Calculations on CaAl₂O₄ (P2₁/m, No. 11) with an estimate of Ce³⁺'s light (r2SCAN+U ΔSCF and a learned potential's force constants) yield an estimated Ce³⁺ Stokes shift of 0.26 eV and an estimated spectral width of each of the two luminescence bands of trivalent cerium at room temperature of 224 meV.
Calculations on NaLiSe (Pnma) with r2SCAN+rVV10 yield a modulus of rigidity of 24 GPa and an elastic modulus of 59 GPa.
With r2SCAN+U, we obtain for Na₃Ca₂UO₆ (C2/m, No. 12) a mean Bader charge on sodium atoms of 0.87 e, a mean Bader charge on calcium atoms of 1.54 e, a mean Bader charge on uranium atoms of 2.69 e and a mean Bader charge on oxygen atoms of -1.39 e.
Calculations on PdCuAuIn (F4̄3m, No. 216) with DFT-r2SCAN yield an abs. cross section per particle volume (small sphere in water, 400–700 nm) of 33 μm²/μm³ and an abs. cross section per particle volume (small sphere in water, 700–1350 nm) of 0.77 μm²/μm³.
Calculations on a (101̄0)-oriented Mg₂Ni₃P surface (P6₃/mmc, No. 194) (t_film = 8.5 Å) with BEEF-vdW yield a mean density of states in a window of roughly ±0.2 eV centred on EF of 0.603 states/eV per atom.
With r2SCAN+U and HSE06, we obtain for brownmillerite Sr₂Fe₂O₅ (Pbcm, No. 57) a clamped-ion dielectric permittivity ε(∞) of 4.37, an ionic dielectric constant of 13.9, a refractive index of 2.09, a n_max − n_min of 0.074, a below-gap reflectance of 0.125 and an αe of 15.5 Å³ per formula unit.
Calculations on a substitutional Ca impurity at the Al site complexed with a substitutional Ca impurity at the Al site in AlN with DFT-HSE06 (remark: another spin is within 0.1 eV) yield a total magnetization for charge state q = +2 of 2 μB and a total magnetization for charge state q = +1 of 3 μB.
With DFT-r2SCAN, we obtain for AgCu2F6 (C2/m) a F rms displacement from equilibrium along a, ⟨u_a²⟩^(1/2), at 298 K of 0.135 Å, an rms displacement of F along the b axis at 298 K of 0.120 Å and a 298 K rms displacement ⟨u_c²⟩^(1/2) of fluorine atoms of 0.138 Å.
With DFT-PBEsol, we obtain for Ti₅MoSi₂ (P4̄m2, No. 115) a mean density of states in a window of roughly ±0.2 eV centred on EF of 1.370 states/eV per atom, a G_VRH of 61.83 GPa, a modulus of elasticity (Hill average) of 164.1 GPa, a second-order elastic constant C11 of 250.1 GPa, a second-order elastic constant C12 of 123.8 GPa and a second-order elastic constant C13 of 94.83 GPa.
With r2SCAN+rVV10, we obtain for RbYZnBr₆ (P312, No. 149) a magnitude of CQ(Br) of 95.5 MHz and a highest pure quadrupole resonance frequency of bromine of 52.7 MHz.
Calculations on a (101̄)-oriented BaN₂ surface (C2/c, No. 15) (terminated by BaN₂ over BaN₂) with DFT-r2SCAN yield a surface formation energy of 0.38 J/m2.
With r2SCAN+rVV10, we obtain for C₁₃H₁₃N₅O₆ (P1̄, No. 2) a nearest-neighbour bond length d(H–N) of 1.02 Å, a nearest-neighbour bond length d(C–H) of 1.08 Å, a nearest-neighbour bond length d(C–O) of 1.23 Å, a nearest-neighbour bond length d(O–N) of 1.23 Å, a nearest-neighbour bond length d(C–N) of 1.34 Å and a first-neighbor distance r(C–C) of 1.38 Å.
With DFT-r2SCAN, we obtain for Ca₂AgGa₁₂ (P4/nbm, No. 125) a first-neighbor distance r(Ga–Ga) of 2.45 Å, a nearest-neighbour bond length d(Ag–Ga) of 2.61 Å and a nearest-neighbour bond length d(Ca–Ga) of 3.25 Å.
With DFT-r2SCAN, we obtain for BaCaMo₂O₈ (I4̄, No. 82) a total (electronic + ionic) dielectric constant of 11.8.
Calculations on Hf₃Co₂Ir (Cmmm, No. 65) with DFT-r2SCAN yield a λ_dip (reflectance) of 580 nm and a reflectivity at the dip wavelength of 42 %.
Calculations on InGaSn₂ (P4/mmm, No. 123) with DFT-r2SCAN yield a Vzz at the Ga nucleus of 0.29 ×10²¹ V/m², a quadrupole asymmetry parameter for gallium of 0.00, a magnitude of CQ(Ga) of 1.18 MHz, a highest pure quadrupole resonance frequency of gallium of 0.590 MHz, a Vzz at the Sn nucleus of 2.21 ×10²¹ V/m² and a quadrupole asymmetry parameter for tin of 0.08.
Calculations on Ag2HfSO6 (R3) with DFT-HSE06 yield a V/N of 12.4 Å^3/atom.
With r2SCAN+rVV10, we obtain for BaPd₂Bi (Pmmn, No. 59) an interband imaginary permittivity ε″ at 0.5 eV of 18, an interband imaginary permittivity ε″ at 0.75 eV of 12, an interband imaginary permittivity ε″ at 1 eV of 12, an interband imaginary permittivity ε″ at 1.25 eV of 12, an interband imaginary permittivity ε″ at 1.5 eV of 11 and an interband imaginary permittivity ε″ at 2 eV of 12.
Calculations on Ca₃PbS₄ (Pmmm, No. 47) with r2SCAN shifted to the HSE06 gap yield a refractive index n (λ → ∞) of 2.47, a clamped-ion dielectric permittivity ε(∞) of 6.09, an optical constant n at 589 nm of 2.68, a birefringence Δn at long wavelengths of 0.204, a double refraction for 589 nm light of 0.396 and an Abbe number Vd of 7.3.
With PBEsol + SOC, we obtain for LaPtAuGa2 (P4/nmm) a superconducting gap Δ of 0.37 meV, a superconducting gap spread of 18 %, a λL of 63 nm, a coherence length of 150 nm, a Sommerfeld constant γ including the electron-phonon factor (1 + λ) of 12 mJ/(K² mol of formula units) and a density of states at the Fermi level for both spins of 0.59 per eV per atom.
Calculations on half-Heusler TmPdBi with DFT-r2SCAN (remark: 4f levels left out) yield a calculated band gap with SOC of 0.00 eV.
With DFT-r2SCAN, we obtain for HfIr (Cmcm, No. 63) an unscreened plasma energy of the conduction electrons of 4.02 eV, a minimum unscreened plasma energy over polarizations of 1.93 eV, an energy of the lowest-lying plasmon of 14.40 eV, a solar absorptance at zero transmittance of 45 %, a VLT (10 nm film) of 23 % and a width of the photon-energy range with hyperbolic dispersion of 0.31 eV.
Calculations on SrLa₂SnO₆ (R3, No. 146) with HSEsol+SOC (remark: without LO-TO splitting) yield a highest phonon wavenumber at q = 0 (without LO–TO splitting) of 620 cm⁻¹.
With r2SCANh, we obtain for Mg₄ZnSeTe₄ (I4̄m2, No. 119) a calculated direct gap Eg,dir of 2.946 eV.